First-principles data

| Compound | Space group | Functional | Remark | Result |
|---|---|---|---|---|
| Mn4OsIr2Ga | I-4m2 | DFT-r2SCAN | - | total spin moment per formula unit 0.00 μB |
| CaZnHf$_2$O$_6$ | R$\bar{3}$ | DFT-r2SCAN | - | total spin moment per formula unit 0.00 μB |
| BaBe$_3$Te$_4$ | Ama2 | r2SCAN+rVV10 | - | net magnetic moment 0.00 μB/formula unit |
| MnPd$_3$Pt | Cmcm | DFT-r2SCAN | - | total spin moment 0.00 μB per formula unit |
| CrTaO4 | I41md | DFT-HSE06 | the magnetic order is undecided | net moment per formula unit 0.00 μB |
| AgCuZrSe$_3$ | Pmma | DFT-r2SCAN | - | net magnetic moment 0.00 μB per formula unit |
| RhCo4 | I4/m | DFT-r2SCAN | - | magnetic moment per formula unit 8.37 μB |
| CeB$_4$O$_6$(OH)$_2$Cl | Cc | r2SCAN+U | - | total magnetic moment per formula unit 1.00 μ_B |